Cu2Sb in P4/nmm
functional: r²SCAN
vibrational entropy (50 K): 16.2 J/(mol K)
vibrational entropy (100 K): 47.4 J/(mol K)
vibrational entropy (200 K): 91.8 J/(mol K)
vibrational entropy (298 K): 120.3 J/(mol K)
vibrational entropy (600 K): 171.6 J/(mol K)
vibrational entropy (1000 K): 209.7 J/(mol K)
measured: standard entropy = 30.23 cal/(mol K) (298 K)

monoclinic BiAlB2O6 in C2
functional: r²SCAN
vibrational entropy (50 K): 20 J/(mol K)
vibrational entropy (100 K): 56 J/(mol K)
vibrational entropy (200 K): 122 J/(mol K)
vibrational entropy (298 K): 177 J/(mol K)
vibrational entropy (600 K): 305 J/(mol K)
vibrational entropy (1000 K): 418 J/(mol K)

TlFeS2 in C2/m
functional: r²SCAN
vibrational entropy (50 K): 41.6 J/(mol K)
vibrational entropy (100 K): 77.2 J/(mol K)
vibrational entropy (200 K): 128.4 J/(mol K)
vibrational entropy (298 K): 163.6 J/(mol K)
vibrational entropy (600 K): 230.4 J/(mol K)
vibrational entropy (1000 K): 280.4 J/(mol K)

hexagonal CuHf5Sb3 in P63/mcm
functional: r²SCAN
vibrational entropy (50 K): 42.3 J/(mol K)
vibrational entropy (100 K): 132.3 J/(mol K)
vibrational entropy (200 K): 264.6 J/(mol K)
vibrational entropy (298 K): 349.2 J/(mol K)
vibrational entropy (600 K): 504.0 J/(mol K)
vibrational entropy (1000 K): 617.4 J/(mol K)

VMo3 in Fm-3m
functional: r²SCAN
vibrational entropy (50 K): 4.0 J/(mol K)
vibrational entropy (100 K): 24.0 J/(mol K)
vibrational entropy (200 K): 70.4 J/(mol K)
vibrational entropy (298 K): 105.2 J/(mol K)
vibrational entropy (600 K): 171.6 J/(mol K)
vibrational entropy (1000 K): 222.0 J/(mol K)

orthorhombic NbBa3As3O in Pnma
functional: r2SCAN+rVV10
vibrational entropy (50 K): 50.4 J/(mol K)
vibrational entropy (100 K): 128.0 J/(mol K)
vibrational entropy (200 K): 236.8 J/(mol K)
vibrational entropy (298 K): 308.8 J/(mol K)
vibrational entropy (600 K): 442.4 J/(mol K)
vibrational entropy (1000 K): 543.2 J/(mol K)

AgZnF4 in P21/c
functional: r²SCAN
vibrational entropy (50 K): 16.2 J/(mol K)
vibrational entropy (100 K): 52.2 J/(mol K)
vibrational entropy (200 K): 119.4 J/(mol K)
vibrational entropy (298 K): 169.2 J/(mol K)
vibrational entropy (600 K): 266.4 J/(mol K)
vibrational entropy (1000 K): 341.4 J/(mol K)

Mg3Nb6O11 in P-3m1
functional: r²SCAN
vibrational entropy (50 K): 10 J/(mol K)
vibrational entropy (100 K): 52 J/(mol K)
vibrational entropy (200 K): 190 J/(mol K)
vibrational entropy (298 K): 324 J/(mol K)
vibrational entropy (600 K): 624 J/(mol K)
vibrational entropy (1000 K): 868 J/(mol K)

PbFCl-type NdOCl
functional: r²SCAN
vibrational entropy (50 K): 7.2 J/(mol K)
vibrational entropy (100 K): 25.8 J/(mol K)
vibrational entropy (200 K): 58.8 J/(mol K)
vibrational entropy (298 K): 83.7 J/(mol K)
vibrational entropy (600 K): 132.0 J/(mol K)
vibrational entropy (1000 K): 169.5 J/(mol K)
measured: standard entropy = 94.558 J/(mol K) (298 K)

orthorhombic AuLaOS in Cmme
functional: r²SCAN
vibrational entropy (50 K): 20.0 J/(mol K)
vibrational entropy (100 K): 50.4 J/(mol K)
vibrational entropy (200 K): 98.8 J/(mol K)
vibrational entropy (298 K): 133.2 J/(mol K)
vibrational entropy (600 K): 199.2 J/(mol K)
vibrational entropy (1000 K): 249.2 J/(mol K)

Ag2AlF5 in Immm
functional: r²SCAN
vibrational entropy (50 K): 28.8 J/(mol K)
vibrational entropy (100 K): 76.8 J/(mol K)
vibrational entropy (200 K): 158.4 J/(mol K)
vibrational entropy (298 K): 220.8 J/(mol K)
vibrational entropy (600 K): 347.2 J/(mol K)
vibrational entropy (1000 K): 445.6 J/(mol K)

orthorhombic Cr2F7 in Imma
functional: r2SCAN+U
vibrational entropy (50 K): 17.1 J/(mol K)
vibrational entropy (100 K): 54.0 J/(mol K)
vibrational entropy (200 K): 130.5 J/(mol K)
vibrational entropy (298 K): 194.4 J/(mol K)
vibrational entropy (600 K): 331.2 J/(mol K)
vibrational entropy (1000 K): 441.0 J/(mol K)